DFT results

| compound | symmetry | theory | cell volume V [Å³] | number of formula units Z | volume per atom [Å³] |
|---|---|---|---|---|---|
| CdMn2Br6 | C2/m | r2SCAN+rVV10 | 495.3 | 2 | 27.52 |
| CdPd5As | P4/mmm | OFR2 | 111.3 | 1 | 15.91 |